VCrS4 in P-6m2, hexagonal was studied in r2SCAN+rVV10, where its heat capacity C_v at 50 K equals 14.4 J/(mol K), its heat capacity C_v at 100 K equals 52.2 J/(mol K), its heat capacity C_v at 200 K equals 106.8 J/(mol K), its heat capacity C_v at 298 K equals 127.2 J/(mol K), its heat capacity C_v at 600 K equals 143.4 J/(mol K) and its heat capacity C_v at 1000 K equals 147.6 J/(mol K).